At the r²SCAN level, AgNO3 (R3m, No. 160) shows an orientationally averaged clamped-ion permittivity of 3.30.

According to r²SCAN, MgTiNi2Sb2 (I-42d, No. 122) has an orientationally averaged clamped-ion permittivity of 20.17.

According to r²SCAN, BaAgIrF6 (P312, No. 149) has an orientationally averaged clamped-ion permittivity of 2.50.

At the r²SCAN+rVV10 and r²SCAN level, Cu2In2Te3S (C2, No. 5) shows an orientationally averaged clamped-ion permittivity of 11.34.

According to r²SCAN, MgMo2O7 (P21) has an orientationally averaged clamped-ion permittivity of 2.98.

According to r²SCAN+rVV10 and r²SCAN, Zn3In2S6 (P3m1, No. 156) has an orientationally averaged clamped-ion permittivity of 7.30.

According to r²SCAN, Ti3SnO8 (Immm, No. 71) has an orientationally averaged clamped-ion permittivity of 6.09.

At the r²SCAN level, LaTiO2N (I2_12_12_1, No. 24) shows an orientationally averaged clamped-ion permittivity of 7.71.